Computed values

We ran r2SCAN+SOC on A15 V3Au (space group Pm-3n, no. 223) and found that its unit cell volume (Z = 2) is 113.0 Å³.
When Ba2CN2Cl2 (space group C2/m, no. 12) is calculated with GGA-PBEsol, the unit cell volume is 335.6 Å³, the number of atoms in the cell is 14 and the volume per atom is 23.97 Å³.
When Co2Mn4O11 (space group P-1) is calculated with r2SCAN+U, the volume of the conventional unit cell (Z = 2) is 308.7 Å³ and the volume per atom is 9.080 Å³.
We ran r²SCAN on MgMnGa2 (space group P4/mmm) and found that its volume of the conventional unit cell (4 atoms) is 64.88 Å³.